When Tm₅V₂O₁₂ (C2/m, no. 12) is calculated with r²SCAN+U, the nearest neighbours (V–O) is 1.83 Å and the nearest neighbours (Tm–O) is 2.23 Å.
We ran r2SCAN meta-GGA on Li₂InNpO₆ (R3, no. 146) and found that its nearest neighbours (Li–O) is 1.98 Å, its nearest neighbours (Np–O) is 2.01 Å and its nearest neighbours (In–O) is 2.14 Å.
We ran r²SCAN+U on Mg₉Fe₃Al₈Si₁₂O₄₈ (P1, no. 1) and found that its nearest neighbours (Si–O) is 1.63 Å, its nearest neighbours (Al–O) is 1.88 Å, its nearest neighbours (Mg–O) is 2.18 Å and its nearest neighbours (Fe–O) is 2.20 Å.
We ran r²SCAN+rVV10 on La₄RuSe₂S (P2/m, no. 10) and found that its nearest neighbours (La–Ru) is 2.77 Å, its nearest neighbours (La–S) is 2.94 Å and its nearest neighbours (La–Se) is 3.04 Å.
When Ca₆Ge₂O (Fm3̄m, no. 225) is calculated with r2SCAN meta-GGA, the nearest neighbours (Ca–O) is 2.35 Å and the nearest neighbours (Ca–Ge) is 3.38 Å.
We ran r2SCAN meta-GGA on Ru₃Ge₇ (Im3̄m, no. 229) and found that its nearest neighbours (Ru–Ge) is 2.53 Å.
When Ba₂Cr₂OSe₂F₂ (I4/mmm, no. 139) is calculated with r2SCAN meta-GGA, the nearest neighbours (Cr–O) is 2.09 Å, the nearest neighbours (Ba–F) is 2.62 Å and the nearest neighbours (Cr–Se) is 2.76 Å.
When Y₄RhTeSe₂ (P2/m, no. 10) is calculated with r²SCAN+rVV10, the nearest neighbours (Y–Rh) is 2.78 Å, the nearest neighbours (Y–Se) is 2.85 Å and the nearest neighbours (Y–Te) is 3.02 Å.
We ran r2SCAN meta-GGA on Gd₁₀Si₈O₃ (P6/mmm, no. 191) and found that its nearest neighbours (Gd–O) is 2.21 Å, its nearest neighbours (Si–Si) is 2.35 Å and its nearest neighbours (Gd–Si) is 2.91 Å.
When La₂Co₂Ag (Cmmm, no. 65) is calculated with r2SCAN meta-GGA, the nearest neighbours (Co–Co) is 2.25 Å, the nearest neighbours (Co–Ag) is 3.01 Å and the nearest neighbours (La–Co) is 3.01 Å.
We ran r²SCAN+rVV10 on TlCrGeSe₃ (P2₁/m, no. 11) and found that its nearest neighbours (Ge–Se) is 2.45 Å, its nearest neighbours (Cr–Se) is 2.50 Å and its nearest neighbours (Tl–Se) is 3.18 Å.
When FeGa₂SeS₃ (P1, no. 1) is calculated with r2SCAN meta-GGA, the nearest neighbours (Ga–S) is 2.28 Å, the nearest neighbours (Fe–S) is 2.33 Å and the nearest neighbours (Ga–Se) is 2.40 Å.
When skutterudite Sn3Ir2Te3 (R-3) is calculated with r²SCAN+rVV10, the nearest neighbours (Sn–Ir) is 2.59 Å and the nearest neighbours (Ir–Te) is 2.65 Å.
When Cu₄AuZn (P2₁/m, no. 11) is calculated with r2SCAN meta-GGA, the nearest neighbours (Cu–Zn) is 2.51 Å, the nearest neighbours (Cu–Cu) is 2.53 Å and the nearest neighbours (Cu–Au) is 2.63 Å.
We ran r²SCAN+U on Ag5CuF8 (I-4) and found that its nearest neighbours (Cu–F) is 1.91 Å and its nearest neighbours (Ag–F) is 2.16 Å.
When Sr₂AcAlO₅ (I4/mcm, no. 140) is calculated with r2SCAN meta-GGA, the nearest neighbours (Al–O) is 1.75 Å, the nearest neighbours (Sr–O) is 2.47 Å and the nearest neighbours (Ac–O) is 2.80 Å.
We ran r2SCAN meta-GGA on Rb4Au2O (I4/mmm) and found that its nearest neighbours (Rb–O) is 2.68 Å and its nearest neighbours (Rb–Au) is 3.52 Å.
We ran r²SCAN+rVV10 on Sr₂MnHfSe₅ (Cmc2₁, no. 36) and found that its nearest neighbours (Mn–Se) is 2.44 Å, its nearest neighbours (Hf–Se) is 2.62 Å and its nearest neighbours (Sr–Se) is 3.04 Å.
When CoCuP (P4/nmm, no. 129) is calculated with r2SCAN meta-GGA, the nearest neighbours (Co–P) is 2.22 Å and the nearest neighbours (Cu–P) is 2.25 Å.
We ran r2SCAN meta-GGA on KZrF₅·H₂O (P2₁/c, no. 14) and found that its nearest neighbours (O–H) is 0.97 Å, its nearest neighbours (H–F) is 1.61 Å, its nearest neighbours (Zr–F) is 2.00 Å and its nearest neighbours (K–F) is 2.60 Å.
When Cr₂Ni₅Rh₂ (P1̄, no. 2) is calculated with r2SCAN meta-GGA, the nearest neighbours (Ni–Ni) is 2.50 Å, the nearest neighbours (Ni–Rh) is 2.51 Å and the nearest neighbours (Cr–Ni) is 2.53 Å.
When Ba₂EuTe₃ (P3̄m1, no. 164) is calculated with r²SCAN+rVV10, the nearest neighbours (Eu–Te) is 3.32 Å and the nearest neighbours (Ba–Te) is 3.48 Å.
We ran r2SCAN meta-GGA on CsCr₃S₅ (C2/m, no. 12) and found that its nearest neighbours (Cr–S) is 2.35 Å and its nearest neighbours (Cs–S) is 3.40 Å.
When Y₂Rh₂Ir₃B₄ (Fmmm, no. 69) is calculated with r2SCAN meta-GGA, the nearest neighbours (Ir–B) is 2.11 Å, the nearest neighbours (Rh–B) is 2.24 Å and the nearest neighbours (Y–B) is 2.96 Å.
We ran r2SCAN meta-GGA on Pd9Al2Bi (P4/mmm) and found that its nearest neighbours (Pd–Al) is 2.70 Å, its nearest neighbours (Pd–Pd) is 2.71 Å and its nearest neighbours (Pd–Bi) is 2.81 Å.
We ran r2SCAN meta-GGA on SrCaZn₂ (P4/mmm, no. 123) and found that its nearest neighbours (Ca–Zn) is 3.27 Å and its nearest neighbours (Sr–Zn) is 3.27 Å.
When C₄H₁₂CuN₂O₄ (P2₁/c, no. 14) is calculated with r²SCAN+rVV10, the nearest neighbours (N–H) is 1.02 Å, the nearest neighbours (H–C) is 1.09 Å, the nearest neighbours (C–O) is 1.25 Å and the nearest neighbours (N–Cu) is 1.96 Å.
We ran r2SCAN meta-GGA on Sc₄RhIr₂Ga (R3̄m, no. 166) and found that its nearest neighbours (Sc–Rh) is 2.76 Å, its nearest neighbours (Sc–Ir) is 2.78 Å and its nearest neighbours (Sc–Ga) is 2.83 Å.
When CoSiC4O4F3 (Cmce) is calculated with r²SCAN+U+rVV10, the nearest neighbours (C–O) is 1.13 Å, the nearest neighbours (Si–F) is 1.59 Å and the nearest neighbours (Co–C) is 1.77 Å.
We ran r²SCAN+rVV10 on CeGdSbI₂ (P3m1, no. 156) and found that its nearest neighbours (Gd–Sb) is 3.05 Å, its nearest neighbours (Ce–Sb) is 3.14 Å, its nearest neighbours (Gd–I) is 3.19 Å and its nearest neighbours (Ce–I) is 3.26 Å.
We ran r2SCAN meta-GGA on LaPdAg (Pmma, no. 51) and found that its nearest neighbours (Ag–Ag) is 2.68 Å, its nearest neighbours (Pd–Ag) is 2.70 Å and its nearest neighbours (La–Pd) is 3.14 Å.
When BaLaCoO₄ (Cm, no. 8) is calculated with r²SCAN+U, the nearest neighbours (Co–O) is 1.96 Å, the nearest neighbours (La–O) is 2.41 Å and the nearest neighbours (Ba–O) is 2.56 Å.